Computed values

PET-OMAD-S+D3(BJ) (machine-learned potential) gives a 2D sheet of rhombohedral BiSbSTe2 (space group R3m, rhombohedral) (2 layers) a cleavage energy of 0.75 J/m^2. PBE+D3(BJ) gives a 2D sheet of monoclinic WMoS4 (space group C2/m, monoclinic) (3 layers) a cleavage energy of 0.57 J/m^2.